DFT results

According to PET-OMat-S (machine-learned potential), Pt7Ag intermetallic (space group Fm-3m, No. 225) has a unit-cell volume of 503.7 Å³, a number of atoms in the cell of 32 and a volume per atom of 15.74 Å³.
At the DFT (PBEsol) level, BC8 Ge shows a unit cell volume (16 atoms) of 335.6 Å³.
At the r²SCAN+rVV10 level, Ag1 Cl1 S3 Sb2 (space group P2_1/m, No. 11) shows a cell volume V of 331.2 Å³ and a number of formula units Z of 2.
According to PET-OMat-S (machine-learned potential), CuAu-ordered Ga0.5In0.5P has a unit cell volume of 94.22 Å³ and a number of atoms in the cell of 4.
At the r²SCAN+rVV10 level, Cu1 Gd1 S1 Sr1 Te2 (space group Cmcm, No. 63) shows a cell volume V of 633.1 Å³ and a number of atoms in the cell of 24.
At the HSE06 hybrid DFT level, VCo3Ga4 intermetallic (space group P4/mmm, No. 123) shows a unit cell volume of 96.21 Å³ and a number of atoms in the cell of 8.
According to r²SCAN+rVV10, PrZrAs (space group I4/mmm) has a unit cell volume (Z = 4) of 287.0 Å³.
According to r2SCAN meta-GGA, Ba3Ca4 intermetallic (space group I4/mmm, No. 139) has a unit cell volume (Z = 2) of 743.5 Å³.
At the r2SCAN meta-GGA level, Nb2Zn intermetallic (space group P4/nmm, No. 129) shows a volume of the unit cell of 102.1 Å³, a number of atoms in the cell of 6 and a volume per atom of 17.02 Å³.
At the DFT (PBE) level, nickel aluminum silicide (Ni3Al6Si) (space group R-3m, No. 166) shows a volume of the conventional unit cell (hexagonal axes, Z = 6) of 866.4 Å³.
According to r²SCAN+rVV10, rubidium barium antimonide (Rb4BaSb2) (space group R-3m, No. 166) has a conventional cell volume (hexagonal axes) of 930.9 Å³ and a number of formula units Z of 3.
According to HSE06 hybrid DFT, MgLuCu3Ag (space group R3m) has a conventional cell volume (hexagonal axes, 18 atoms) of 300.5 Å³.